Computed values

Sr12Ni4O19 [Pmmm]; DFT-r2SCAN; V/N 14.1 Å³/atom
CsCo2PuCl8 [R32]; r²SCAN+U+rVV10; calculated smallest direct gap 0.79 eV; bandgap calculated with spin–orbit coupling (SOC) 0.37 eV
VPdAu [C2/c]; DFT-r2SCAN (remark: metallic, and in good metals electrons carry most of the heat); B/G ratio 2.53; longitudinal wave velocity 4.34 km/s; shear-wave speed c_s 2.21 km/s; average sound velocity 2.48 km/s; Debye characteristic temperature 296 K; lower limit of lattice thermal conductivity 0.79 W/(m·K)
cubic scandium oxide, defect pair of an interstitial hydrogen atom and aluminum on the scandium site; DFT-r2SCAN (remark: Al_Sc–H_i(-1) is lower with its parts further apart); metastable (0/-) defect level above the top of the valence band 1.74 eV